DFT results

crystal & symmetry & theory & remark & total magnetic moment [μB/formula unit] \\
\hline
Ru$_4$GeSi & P$\bar{6}$m2 & AM05 & another spin order may be lower & 1.22 \\
Cd$_5$Mn$_3$K$_2$P$_6$ & R3m & r2SCAN+rVV10 & the magnetic order is undecided & 5.00 \\
half-Heusler PtMgSb & F$\bar{4}$3m & r2SCAN+rVV10 & - & 0.00 \\
RhFeSb & F$\bar{4}$3m & PBE & - & 3.6 \\
rock-salt NiO & - & PBEsol & not the ground state; doubtful & 1.14 \\
MnCa$_4$O$_5$ & I4/m & r2SCAN+U & - & 0.00 \\
CuCa$_2$Li$_7$N$_4$ & Imm2 & r2SCAN & - & 0.00 \\
AgCoS$_2$O$_8$ & C2/m & r2SCAN+U & - & 0.00 \\
Mn2NbSi & Fm-3m & r2SCAN+rVV10 & the magnetic order is undecided & 1.0 \\
NiI$_4$ & C2/m & r2SCAN+rVV10 & - & 1.96 \\
La2FeAlO6 & R-3 & PBEsol & doubtful; other calculations of this phase find no net moment & 1.0 \\
KYCo2O6 & P4/mmm & r2SCAN & - & 4.73 \\
Fe$_2$TlO$_5$ & P$\bar{1}$ & r2SCAN+U & the magnetic order is undecided & 4.0 \\
NiCoPd$_2$O$_4$ & C2/m & PBE & another spin order may be lower & 0.97 \\
PdAg$_2$Cl$_6$ & P$\bar{3}$1m & r2SCAN & - & 0.00 \\
Fe$_2$MgP$_2$ & Pbcm & PBEsol & - & 0.00 \\